Simulation summary

Calculations on CoPuF6 (space group R-3) with r2SCAN+U shifted to the HSE06 gap yield a static refractive index n(0) of 1.61, an optical permittivity ε_opt of 2.60, a RI at 589 nm of 1.67, a long-wavelength birefringence of 0.055, an optical birefringence at 589 nm of 0.081 and an E_onset (direct absorption, α = 1/μm) of 2.48 eV. With r2SCAN shifted to the HSE06 gap, we obtain for BaZnNpO5 (space group C2/c) a static refractive index n(0) of 2.00, an optical permittivity ε_opt of 4.01, a RI at 589 nm of 2.06, a long-wavelength birefringence of 0.091, an optical birefringence at 589 nm of 0.096 and an Abbe's number of 25. Calculations on PuTaN3 (space group Pnma) with r2SCAN shifted to the HSE06 gap yield a static refractive index n(0) of 3.54, an optical permittivity ε_opt of 12.5, a RI at 589 nm of 4.20, a long-wavelength birefringence of 0.185, an optical birefringence at 589 nm of 0.322 and an E_onset (direct absorption, α = 1/μm) of 1.54 eV. Calculations on LuCrO4Cl (space group C2/m) with r2SCAN shifted to the HSE06 gap yield a static refractive index n(0) of 2.15, an optical permittivity ε_opt of 4.61, a RI at 589 nm of 2.27, a long-wavelength birefringence of 0.176, an optical birefringence at 589 nm of 0.205 and an E_onset (direct absorption, α = 1/μm) of 2.93 eV. With r2SCAN shifted to the HSE06 gap + spin-orbit coupling, we obtain for Cs2US2Cl4 (space group C2/m) a static refractive index n(0) of 1.95, an optical permittivity ε_opt of 3.80, a RI at 589 nm of 2.05, a long-wavelength birefringence of 0.293, an optical birefringence at 589 nm of 0.360 and an E_onset (direct absorption, α = 1/μm) of 2.57 eV. With r2SCAN+U shifted to the HSE06 gap, we obtain for CoV3O8 (space group P1) a static refractive index n(0) of 1.87, an optical permittivity ε_opt of 3.50, a RI at 589 nm of 2.07, a long-wavelength birefringence of 0.038, an optical birefringence at 589 nm of 0.062 and an E_onset (direct absorption, α = 1/μm) of 2.29 eV. With r2SCAN+rVV10 shifted to the HSE06 gap, we obtain for InAlF4 (space group C2/m) a static refractive index n(0) of 1.83, an optical permittivity ε_opt of 3.35, a RI at 589 nm of 1.98, a long-wavelength birefringence of 0.435, an optical birefringence at 589 nm of 0.716 and an E_onset (direct absorption, α = 1/μm) of 2.82 eV. With r2SCAN shifted to the HSE06 gap, we obtain for K3HoSi3O9 (space group Pmn21) a static refractive index n(0) of 1.56, an optical permittivity ε_opt of 2.43, a RI at 589 nm of 1.57, a long-wavelength birefringence of 0.012, an optical birefringence at 589 nm of 0.013 and an Abbe's number of 64. Calculations on KMo(BO3)2 (space group R-3) with r2SCAN+U shifted to the HSE06 gap yield a static refractive index n(0) of 2.01, an optical permittivity ε_opt of 4.04, a RI at 589 nm of 2.33, a long-wavelength birefringence of 0.252, an optical birefringence at 589 nm of 0.795 and an E_onset (direct absorption, α = 1/μm) of 2.10 eV. With r2SCAN+rVV10 shifted to the HSE06 gap, we obtain for C2H7N3O3 (space group Pna21) a static refractive index n(0) of 1.75, an optical permittivity ε_opt of 3.07, a RI at 589 nm of 1.81, a long-wavelength birefringence of 0.434, an optical birefringence at 589 nm of 0.520 and an Abbe's number of 17. Calculations on FrNbF6 (space group P42/mcm) with r2SCAN shifted to the HSE06 gap + spin-orbit coupling yield a static refractive index n(0) of 1.48, an optical permittivity ε_opt of 2.19, a RI at 589 nm of 1.49, a long-wavelength birefringence of 0.000, an optical birefringence at 589 nm of 0.000 and an Abbe's number of 57. Calculations on NaCaMnH6 (space group F-43m) with r2SCAN shifted to the HSE06 gap yield a static refractive index n(0) of 1.85, an optical permittivity ε_opt of 3.44, a RI at 589 nm of 1.90, an E_onset (direct absorption, α = 1/μm) of 3.80 eV, a calculated onset–gap separation (E_onset − E_gap) of 1.13 eV and an E_onset (direct absorption, α = 10/μm) of 5.47 eV. Calculations on CsCoRuF6 (space group P-1) with r2SCAN+U shifted to the HSE06 gap yield a static refractive index n(0) of 1.60, an optical permittivity ε_opt of 2.55, a RI at 589 nm of 1.62, a long-wavelength birefringence of 0.026, an optical birefringence at 589 nm of 0.047 and an E_onset (direct absorption, α = 1/μm) of 2.87 eV. Calculations on CrV2S6 (space group P2/c) with r2SCAN+rVV10 shifted to the HSE06 gap yield a static refractive index n(0) of 4.26, an optical permittivity ε_opt of 18.2, a RI at 589 nm of 3.18, a long-wavelength birefringence of 1.893, an optical birefringence at 589 nm of 0.096 and an E_onset (direct absorption, α = 1/μm) of 0.76 eV. With r2SCAN shifted to the HSE06 gap, we obtain for RbNa6SbO6 (space group R-3m) a static refractive index n(0) of 1.69, an optical permittivity ε_opt of 2.87, a RI at 589 nm of 1.73, a long-wavelength birefringence of 0.001, an optical birefringence at 589 nm of 0.002 and an Abbe's number of 27. Calculations on Na2Pd(NO2)4 (space group Pna21) with r2SCAN shifted to the HSE06 gap yield a static refractive index n(0) of 1.82, an optical permittivity ε_opt of 3.29, a RI at 589 nm of 1.88, a long-wavelength birefringence of 0.111, an optical birefringence at 589 nm of 0.110 and an Abbe's number of 16. Calculations on PbGe(PO4)2 (space group C2/c) with r2SCAN shifted to the HSE06 gap + spin-orbit coupling yield a static refractive index n(0) of 1.79, an optical permittivity ε_opt of 3.20, a RI at 589 nm of 1.81, a long-wavelength birefringence of 0.032, an optical birefringence at 589 nm of 0.033 and an Abbe's number of 45. With r2SCAN shifted to the HSE06 gap, we obtain for Ca2PtH4 (space group Pmmn) a static refractive index n(0) of 2.49, an optical permittivity ε_opt of 6.20, a RI at 589 nm of 3.26, a long-wavelength birefringence of 0.350, an optical birefringence at 589 nm of 1.060 and an E_onset (direct absorption, α = 1/μm) of 1.81 eV. With r2SCAN shifted to the HSE06 gap, we obtain for Ag5O2(PO4)2 (space group P-1) a static refractive index n(0) of 2.94, an optical permittivity ε_opt of 8.65, a RI at 589 nm of 2.39, a long-wavelength birefringence of 1.730, an optical birefringence at 589 nm of 1.714 and an E_onset (direct absorption, α = 1/μm) of 1.52 eV. Calculations on CsRb2PbBr5 (space group Immm) with r2SCAN+rVV10 shifted to the HSE06 gap yield a static refractive index n(0) of 1.80, an optical permittivity ε_opt of 3.25, a RI at 589 nm of 1.87, a long-wavelength birefringence of 0.093, an optical birefringence at 589 nm of 0.142 and an Abbe's number of 14. Calculations on ordered Hg0.25Cd0.75Te (space group P-43m) with r2SCAN shifted to the HSE06 gap + spin-orbit coupling yield a static refractive index n(0) of 2.89, an optical permittivity ε_opt of 8.35, a RI at 589 nm of 3.30, an E_onset (direct absorption, α = 1/μm) of 0.94 eV, a calculated onset–gap separation (E_onset − E_gap) of 0.08 eV and an E_onset (direct absorption, α = 10/μm) of 2.16 eV. Calculations on K2Hf(OH)6 (space group R-3) with r2SCAN+rVV10 shifted to the HSE06 gap yield a static refractive index n(0) of 1.63, an optical permittivity ε_opt of 2.67, a RI at 589 nm of 1.65, a long-wavelength birefringence of 0.005, an optical birefringence at 589 nm of 0.005 and an Abbe's number of 60. Calculations on Y4N2S3 (space group C2/c) with r2SCAN shifted to the HSE06 gap yield a static refractive index n(0) of 2.47, an optical permittivity ε_opt of 6.09, a RI at 589 nm of 2.61, a long-wavelength birefringence of 0.052, an optical birefringence at 589 nm of 0.069 and an E_onset (direct absorption, α = 1/μm) of 2.96 eV. Calculations on Cs2Rb3InBr6 (space group C2/m) with r2SCAN+rVV10 shifted to the HSE06 gap yield a static refractive index n(0) of 1.72, an optical permittivity ε_opt of 2.95, a RI at 589 nm of 1.76, a long-wavelength birefringence of 0.008, an optical birefringence at 589 nm of 0.008 and an Abbe's number of 23. Calculations on Rb2Mg2SeS2 (space group C2/m) with r2SCAN+rVV10 shifted to the HSE06 gap yield a static refractive index n(0) of 1.92, an optical permittivity ε_opt of 3.70, a RI at 589 nm of 1.99, a long-wavelength birefringence of 0.042, an optical birefringence at 589 nm of 0.051 and an E_onset (direct absorption, α = 1/μm) of 3.80 eV. With r2SCAN+U+rVV10 shifted to the HSE06 gap, we obtain for CoCl2·6H2O (space group C2/m) a static refractive index n(0) of 1.58, an optical permittivity ε_opt of 2.50, a RI at 589 nm of 1.60, a long-wavelength birefringence of 0.064, an optical birefringence at 589 nm of 0.067 and an Abbe's number of 58. In the lab, it shows a refractive index of 1.576 (albrittonite, at 589 nm, greatest principal value). Calculations on Rb2PbZn2Se4 (space group C2/m) with r2SCAN+rVV10 shifted to the HSE06 gap yield a static refractive index n(0) of 2.46, an optical permittivity ε_opt of 6.05, a RI at 589 nm of 2.67, a long-wavelength birefringence of 0.098, an optical birefringence at 589 nm of 0.130 and an E_onset (direct absorption, α = 1/μm) of 2.72 eV. Calculations on ordered Hg0.5Zn0.5Te (space group Pna21) with r2SCAN+rVV10 shifted to the HSE06 gap yield a static refractive index n(0) of 3.00, an optical permittivity ε_opt of 9.02, a RI at 589 nm of 3.35, a long-wavelength birefringence of 0.040, an optical birefringence at 589 nm of 0.068 and an E_onset (direct absorption, α = 1/μm) of 1.16 eV. Calculations on KTlCdF4 (space group I4mm) with r2SCAN shifted to the HSE06 gap yield a static refractive index n(0) of 1.64, an optical permittivity ε_opt of 2.70, a RI at 589 nm of 1.67, a long-wavelength birefringence of 0.012, an optical birefringence at 589 nm of 0.010 and an Abbe's number of 34. With r2SCAN+rVV10 shifted to the HSE06 gap, we obtain for AuAlSe2 (space group P42/m) a static refractive index n(0) of 2.36, an optical permittivity ε_opt of 5.55, a RI at 589 nm of 2.47, a long-wavelength birefringence of 0.020, an optical birefringence at 589 nm of 0.013 and an Abbe's number of 16. Calculations on double perovskite Sr2GdNbO6 with r2SCAN shifted to the HSE06 gap yield a static refractive index n(0) of 2.02, an optical permittivity ε_opt of 4.07, a RI at 589 nm of 2.06, a long-wavelength birefringence of 0.010, an optical birefringence at 589 nm of 0.011 and an Abbe's number of 32. With r2SCAN+U+rVV10 shifted to the HSE06 gap, we obtain for Fe2IrCl8 (space group Cm) a static refractive index n(0) of 2.11, an optical permittivity ε_opt of 4.43, a RI at 589 nm of 2.33, a long-wavelength birefringence of 0.286, an optical birefringence at 589 nm of 1.370 and an E_onset (direct absorption, α = 1/μm) of 1.68 eV.